| Compound | Theory | Remark | Result |
|---|---|---|---|
| amorphous Hf$_{0.7}$Sm$_{0.3}$O$_{1.85}$ deposited on GaN | r2SCAN with hybrid band edges | a learned potential made the glass; 4f levels left out | valence band discontinuity (barrier for holes) 0.938 eV |
| LuTa on amorphous HfSiO4 | r2SCAN with HSE06 band edges | a learned potential made the glass; doubtful | p-SBH 5.07 eV |
| Zn3Bi on amorphous ZrO2 | r2SCAN with HSE06 band edges | a learned potential made the glass; doubtful | p-SBH 3.997 eV |
| crystalline PdRu on top of amorphous HfO$_2$, interfacial oxygen 2 nm⁻² | r2SCAN with HSE06 band edges | a learned potential made the glass; doubtful | p-SBH 2.745 eV |